pyrite FeS2 [Pa-3] by PBE+U (remark: in its own antiferromagnetic order) => net moment 0.00 μB per formula unit
BaNiO2 [I-42d] by r2SCAN+U => magnetic moment 0.00 μB per formula unit
berndtite (tin(IV) sulfide) [P-3m1, trigonal] by DFT (r2SCAN) => total spin moment 0.00 μB/formula unit
monoclinic Bi2Te4O11 by hybrid DFT (HSE06) => magnetic moment 0.00 μB/formula unit
Ni4AuAl3 [P4/mmm] by DFT (r2SCAN) => total magnetic moment 0.00 μB per formula unit
Bi2Ni6O11 [P-1] by r2SCAN+U => net moment 0.00 μB per formula unit
USe2Cl [Cmcm] by r2SCAN+rVV10 => net moment 0.00 μB/formula unit
Zr9In6N13 [R3m, rhombohedral] by DFT (r2SCAN) => total spin moment 0.00 μB/formula unit
ZnCdMg2S4 [I-42m, tetragonal] by DFT (r2SCAN) => total spin moment 0.00 μB per formula unit
rhombohedral nickel trifluoride [R-3c, rhombohedral] by r2SCAN+SOC => total magnetic moment 1.00 μB/formula unit
PbCd2O4 [Pbam] by DFT (r2SCAN) => magnetic moment 0.00 μB per formula unit
EuZn2GaSi [I4mm] by r2SCAN+SOC (remark: another spin order may be lower) => magnetic moment 6.82 μB/formula unit
Ga2Rh3Ni [P4/mmm, tetragonal] by DFT (r2SCAN) => net moment per formula unit 1.88 μB
Cd2MgSe3 [Cmc21, orthorhombic] by r2SCAN+rVV10 => net moment 0.00 μB/formula unit
Zn5Fe3 [Cmmm, orthorhombic] by DFT (r2SCAN) => net magnetic moment per formula unit 7.3 μB
MgMn2Pd9 [P4/mmm] by DFT (r2SCAN) => total magnetic moment per formula unit 0.00 μB